First-principles data

1. PdRb4 in Cmcm, orthorhombic, start: r²SCAN: G₀W₀@r²SCAN G0W0 electron lifetime at 2 eV 2.1 fs, inelastic mean free path (IMFP) of 2 eV electrons from G₀W₀ 0.8 nm, G0W0 quasiparticle lifetime of holes 2 eV below the Fermi level 3.6 fs, hot-hole inelastic mean free path λh at 2 eV from one-shot GW 0.6 nm, inelastic mean free path (IMFP) of 5 eV electrons from G₀W₀ 0.1 nm
2. ScTa2S6 in P-31m: G₀W₀@r²SCAN G0W0 electron lifetime at 2 eV 1.8 fs, inelastic mean free path (IMFP) of 2 eV electrons from G₀W₀ 0.4 nm, inelastic mean free path (IMFP) of 5 eV electrons from G₀W₀ 0.4 nm, G0W0 quasiparticle lifetime of holes 2 eV below the Fermi level 5.6 fs, hot-hole inelastic mean free path λh at 2 eV from one-shot GW 1.4 nm
3. Au3Hg in P-3m1: G₀W₀@r²SCAN G0W0 electron lifetime at 2 eV 19.8 fs, inelastic mean free path (IMFP) of 2 eV electrons from G₀W₀ 24.2 nm, inelastic mean free path (IMFP) of 5 eV electrons from G₀W₀ 4.4 nm, G0W0 quasiparticle lifetime of holes 2 eV below the Fermi level 25.0 fs, hot-hole inelastic mean free path λh at 2 eV from one-shot GW 9.5 nm
4. Hf2CN in I41/amd, start: r²SCAN: G₀W₀@r²SCAN G0W0 electron lifetime at 2 eV 9.6 fs, inelastic mean free path (IMFP) of 2 eV electrons from G₀W₀ 9.6 nm, G0W0 quasiparticle lifetime of holes 2 eV below the Fermi level 21.1 fs, hot-hole inelastic mean free path λh at 2 eV from one-shot GW 12.6 nm, inelastic mean free path (IMFP) of 5 eV electrons from G₀W₀ 1.4 nm
5. YCo2Ga3 in P6/mmm, start: r²SCAN: G₀W₀@r²SCAN G0W0 electron lifetime at 2 eV 5.3 fs, inelastic mean free path (IMFP) of 2 eV electrons from G₀W₀ 1.64 nm, G0W0 quasiparticle lifetime of holes 2 eV below the Fermi level 3.0 fs, hot-hole inelastic mean free path λh at 2 eV from one-shot GW 0.2 nm, inelastic mean free path (IMFP) of 5 eV electrons from G₀W₀ 0.6 nm